{"compound": "WSb₂O₆", "space_group": "Aea2", "method": "r2SCAN", "energy separation ΔE to the next valence band [eV]": 0.28}
{"compound": "layered perovskite distrontium titanate", "method": "r2SCAN", "energy separation ΔE to the next valence band [eV]": 0.13}
{"compound": "CsPb₂GaF₈", "space_group": "P-1", "method": "r2SCAN", "energy separation ΔE to the next valence band [eV]": 0.43}
{"compound": "CaPaTaS₆", "space_group": "P-31c", "method": "r²SCAN+rVV10", "energy separation ΔE to the next valence band [eV]": 0.00}
{"compound": "AgAlSiSe4", "space_group": "I-4", "method": "r²SCAN+rVV10", "energy separation ΔE to the next valence band [eV]": 0.31}
{"compound": "Ca(SH)I", "space_group": "P63mc", "method": "r²SCAN+rVV10", "energy separation ΔE to the next valence band [eV]": 0.00}
{"compound": "Rb₄PoO", "space_group": "Cmcm", "method": "r²SCAN+rVV10", "energy separation ΔE to the next valence band [eV]": 0.00}
{"compound": "SrZn₂F₆", "space_group": "P-31m", "method": "r2SCAN", "energy separation ΔE to the next valence band [eV]": 0.00}
{"compound": "Sr2WO5", "space_group": "Pnma", "method": "r2SCAN", "energy separation ΔE to the next valence band [eV]": 0.00}
{"compound": "MgAl2Te4", "space_group": "R-3m", "method": "r²SCAN+rVV10", "energy separation ΔE to the next valence band [eV]": 0.00}
{"compound": "CaMgBe₂H₈", "space_group": "P-3", "method": "r2SCAN", "energy separation ΔE to the next valence band [eV]": 0.58}
{"compound": "NaY₃SiS₇", "space_group": "P6₃", "method": "r2SCAN", "energy separation ΔE to the next valence band [eV]": 0.00}